First-principles data

formula & symmetry & case & theory & remark & result \\
\hline
Rh$_{2}$MgGe$_{2}$ & P2$_{1}$/m & - & r²SCAN & - & unscreened Drude plasma energy 3.55 eV; smallest principal value of unscreened ħω_p 2.89 eV; energy of the lowest-lying plasmon 18.47 eV; opaque-surface solar absorptance α$_{sol}$ 52 %; T$_{lum}$ (film thickness 10 nm) 31 %; hyperbolic bandwidth 0.00 eV \\
Ga$_{2}$GeSe & I$\bar{4}$2d & - & r2SCAN with spin–orbit coupling & The undoped crystal's own electrons and holes change the coefficient by 10 μV/K or more up to 10¹⁸ per cm³ at 900 K, and the second set's often at heavier doping and lower temperature too. Those values hang on the gap, and on giving electrons and holes the same relaxation time. r2SCAN usually makes a gap too narrow. HSE06 gives these bands a gap of 1.14 eV & Seebeck coefficient α at 600 K without doping -479 μV K⁻¹; Seebeck coefficient α at 900 K without doping -316 μV K⁻¹ \\
ZrAuIn & P63mc & - & GGA-PBEsol & - & lowest zone-centre optic mode frequency (negative when imaginary) 67.52 cm⁻¹; ab-plane electron-phonon resistivity at room temperature 37.40 μΩ-cm; phonon-limited electrical resistivity ρ$_{c}$ at room temperature 57.66 μΩ-cm; λ$_{e}$-ph 0.183; average distance an electron travels between collisions at room temperature 11.54 nm \\
hexagonal perovskite Ta$_{4}$Ba$_{5}$O$_{15}$ & - & ion: O, by: vacancy, directions: 1 & a learned potential (on structures that it relaxed and DFT didn't) & - & ML-potential V_O hopping barrier E$_{mig}$ for the easiest percolating pathway 1.42 eV \\
amorphous H$_{38}$Si$_{34}$N$_{28}$ (density 1.779 g/cm³) & - & - & r2SCAN with HSE06's shift & a learned potential made the glass; this method failed a lab check: refractive index & refractive index (633 nm) 1.863 \\
zinc blende beryllium polonide & - & - & r2SCAN+rVV10 & - & ΔE$_{f}$ -0.12 eV/atom \\
Ni$_{6}$TiGe & P4/mmm & - & r²SCAN & - & ΔE$_{f}$ -0.35 eV/atom \\
GaCdPd$_{10}$As$_{2}$ & Pmmm & substitutional silver on the palladium site (Ag$_\text{Pd}$) (next to 2 As), 5% Ag & r²SCAN & doubtful: the average over energy may be far from the value at the Fermi level itself, and can even change the other way & density of states within about 0.4 eV of the Fermi energy 0.228 states/eV per atom \\
Zn$_{2}$NbTi$_{3}$ & P4/mmm & - & HSE & - & lowest zone-centre optic mode frequency (negative when imaginary) 110.8 cm⁻¹ \\
Pd$_{2}$Ni$_{2}$Hf$_{3}$As$_{4}$ & Pm & - & r²SCAN & - & intraband plasma frequency 0.99 eV; rms Fermi velocity ⟨v_F²⟩^(1/2) 2.92 ×10⁵ m/s; ρ$_{0λ}$ product 154 ×10⁻¹⁶ Ω m²; min. plasma freq. 0.78 eV; maximum plasma frequency 1.16 eV; ρ$_{0λ}$ along the best axis 105 ×10⁻¹⁶ Ω m² \\
CrPt4CuGa2 & P4/mmm & - & r2SCAN with spin–orbit coupling & - & magnetocrystalline anisotropy constant 4.05 MJ/m³; E$_{MCA}$ 2.9 meV per magnetic atom \\
YAgCr2O8 & I-4m2 & - & r²SCAN & - & m* of holes parallel to the (001) plane 3.7 m_0; hole effective mass along c 4.4 m_0 \\